According to r²SCAN, ScCu9Sn2 in R-3m has an average atomic basin volume of scandium from Bader analysis of 11.7 Å3, an average atomic basin volume of copper from Bader analysis of 13.2 Å3 and an average atomic basin volume of tin from Bader analysis of 20.0 Å3.
According to r2SCAN+rVV10 with HSE06 band edges, hexagonal MoTe2(0001) on top of hexagonal SrAgP(10-10) has a valence-band edge of MoTe2 above that of SrAgP of -1.05 eV and a conduction-band edge of MoTe2 above that of SrAgP of -0.79 eV.
According to r²SCAN, ScTiRh in P4/nmm has an average QTAIM charge of Sc of 1.09 e, an average QTAIM charge of Ti of 0.88 e and an average QTAIM charge of Rh of -1.85 e.
According to HSE, MgB2Se4 in I4/m has a computed bandgap of 2.18 eV.
At the r²SCAN level, TiCoGe in P-62m shows a Ti 3d PDOS per atom integrated over occupied states of 2.9, a centre of gravity of the occupied Ti 3d states with respect to the Fermi energy of -2.12 eV, a Co 3d PDOS per atom integrated over occupied states of 7.9, a centre of gravity of the occupied Co 3d states with respect to the Fermi energy of -2.10 eV, a Ge 4s PDOS per atom integrated over occupied states of 1.4 and a centre of gravity of the occupied Ge 4s states with respect to the Fermi energy of -9.66 eV.
At the r2SCAN+rVV10 with HSE06 band edges level, P-6m2 WC(11-20) on P42/mbc SeO2(100) (remark: this method failed a lab check: a barrier's change between two metals on one substrate) shows an electron injection barrier of 2.24 eV and a hole injection barrier of 2.78 eV.
At the r²SCAN level, Ho2Hg3Pb3 in Pmmm (remark: 4f moments left out) shows a net spin moment of 0.00 Bohr magnetons per atom.
According to r²SCAN, NbV2C in Cmcm has a cell volume per atom of 11.8 Å³/atom.
At the SevenNet-l3i5 (machine-learned potential) level, Mg4Co8Al3Si in Pm-3m shows a longitudinal wave speed cL in a polycrystal of 6.433 km/s, a polycrystalline transverse sound velocity of 3.377 km/s and a Debye temperature derived from elastic moduli of 489.2 K.
At the HSE06+SOC level, hole transport in strontium thiocyanate in C2/c shows a 900 K Seebeck coefficient when doped to 1e+18 carriers per cubic centimeter of 783 uV/K, a 900 K Seebeck coefficient when doped to 1e+19 carriers per cubic centimeter of 585 uV/K, a 900 K Seebeck coefficient when doped to 1e+20 carriers per cubic centimeter of 387 uV/K and a 900 K Seebeck coefficient when doped to 1e+21 carriers per cubic centimeter of 193 uV/K.
At the r2SCAN+U level, Fe9O10 in P-1 shows a largest phonon frequency in the Brillouin zone of 573 cm^-1, a highest zone-center longitudinal optical phonon frequency of 558 cm^-1, an average phonon frequency of 302 cm^-1, a Debye temp. (from avg. phonon frequency) of 579 K, a largest gap in the phonon spectrum of 0 cm^-1 and a ZPE of 56.2 meV/atom.
According to r²SCAN, Sc6Zn23Si in Fm-3m has a Fermi-level density of states of 0.31 per eV per atom.
According to r²SCAN, WCoNi2Al4 in P4/mmm has a cell volume per atom of 12.7 Å³/atom.
At the HSE06+SOC level, hole transport in RbSc5Te8 in C2/m shows a peak thermoelectric power factor per relaxation time at 300 K for a thermopower magnitude of 100 μV/K or more of 4.0 ×10¹⁰ W/(m K² s).
At the r²SCAN level, MgRh3O6 in P2/m shows an electric field gradient (EFG) Vzz at magnesium nuclei of 3.22 ×10²¹ V/m², a η of the EFG at Mg of 0.12, a magnitude of the Mg quadrupole coupling constant of 15.5 MHz and a highest nuclear quadrupole resonance frequency of magnesium of 4.63 MHz.
According to rev-vdW-DF2, marcasite-type RuAs2 in Pnnm has a computed min. direct gap of 0.78 eV.